Computed values

[Stillinger-Weber (force field)] ZnCd2S2Te in P3m1: cell volume = 154.4 Å³, number of formula units Z = 1
[PET-OMAD-S (machine-learned potential)] Be in P63/mmc: cell volume = 15.64 Å³, number of atoms in the cell = 2, volume per atom = 7.821 Å³
[rev-vdW-DF2] TaAs in I41md: cell volume = 140.6 Å³, number of atoms in the cell = 8
[r²SCAN] iridium bismuth arsenide Ir4BiAs3 in Imm2: cell volume = 277.9 Å³, number of atoms in the cell = 16, volume per atom = 17.37 Å³
[r²SCAN+rVV10] BNO4 in P21: cell volume = 448.2 Å³, number of formula units Z = 6
[GGA-PBEsol] In2BiP in P-4m2: cell volume = 124.6 Å³, number of atoms in the cell = 4, volume per atom = 31.15 Å³
[r²SCAN+D3] CeTe3 (cerium tritelluride) in Cmcm: cell volume (16 atoms) = 502.4 Å³, volume per atom = 31.40 Å³
[DFT-LDA] Au4Pd4Ge in I4/mmm: cell volume (18 atoms) = 278.2 Å³, volume per atom = 15.46 Å³
[r²SCAN+rVV10] K2Pd2Sn intermetallic in Immm: cell volume = 268.1 Å³, number of atoms in the cell = 10
[HSE] Lu2CCl2 in P-3m1: cell volume (5 atoms) = 112.9 Å³
[r²SCAN] TiNbMo intermetallic in I4mm: cell volume = 100.2 Å³, number of atoms in the cell = 6
[HSE] ZrTa7 in P4/mmm: cell volume = 149.2 Å³, number of atoms in the cell = 8